Compound	Symmetry	System	Method	Result
AuAlTe2	P42/m, no. 84	-	r2SCAN+rVV10	Al-site Vzz -0.34 ×10²¹ V/m²; η of the EFG at Al 0.00; magnitude of the Al quadrupole coupling constant 1.21 MHz; highest zero-field quadrupole resonance frequency of the Al nuclei 0.364 MHz; Te-site Vzz -6.73 ×10²¹ V/m²; η of the EFG at Te 0.68
Sr2CaWO6	P21/c, no. 14	calcium vacancy (V_Ca), growth conditions giving the lowest defect formation energy	r2SCAN with HSE06 band edges	defect formation energy ΔHD,q (q = +1, EF = EV) 1.87 eV; defect formation energy ΔHD,q (q = -1, EF = EV) 4.59 eV; defect formation energy ΔHD,q (q = -2, EF = EV) 5.97 eV